DFT results

Crystal & Space group & Theory & Remark & Result \\
\hline
tetragonal copper manganese arsenide & - & DFT-r2SCAN & - & field gradient Vzz (Mn) -1.10 ×10²¹ V/m²; field gradient's asymmetry (Mn) 0.00; quadrupole coupling size (Mn) 8.79 MHz; highest NQR line (Mn) 2.64 MHz; field gradient Vzz (Cu) -0.59 ×10²¹ V/m²; field gradient's asymmetry (Cu) 0.00 \\
Ru2Ag & P-6m2, #187 & PET-OMat-S (machine-learned potential) & without LO-TO splitting & highest zone-center phonon 283 cm⁻¹ \\
NiRhTe4 & P2/m & r2SCAN+rVV10 & - & interband ε2 (3 eV) 9.9; interband ε2 (5 eV) 5.7 \\
K3GdF6 & P2_1/c, #14 & DFT-r2SCAN & - & distance to the next valence band of its spin 0.00 eV; distance to the valence top of the other spin 0.84 eV \\